First-principles data

## CdZnGa6 [P4/mmm]
DFT-HSE06 results
volume of the unit cell: 148.5 Å³
number of atoms in the cell: 8

## Ru2GeSi [P21]
DFT-PBE results
cell volume: 111.7 Å³
number of atoms in the cell: 8

## Pb5STe4 [R3m]
vdW-DF-cx results
cell volume V (hexagonal axes): 1263 Å³
number of atoms in the cell: 30

## zinc metasilicate [Pm-3m]
DFT (LDA) results
conventional cell volume: 42.26 Å³
number of atoms in the cell: 5

## A15 Ti3Ir
DFT-r2SCAN results
unit cell volume (8 atoms): 125.3 Å³

## BaGa2Se4 [Cccm]
HSEsol results
volume of the unit cell (28 atoms): 791.6 Å³

## hexagonal boron nitride
GFN1-xTB (tight binding) results
unit cell volume: 36.76 Å³
number of formula units Z: 2
volume per atom: 9.190 Å³

## Hg8SeSTe6 [Amm2]
PBE+D3(BJ) results
conventional cell volume: 1029 Å³
number of formula units Z: 2
volume per atom: 32.15 Å³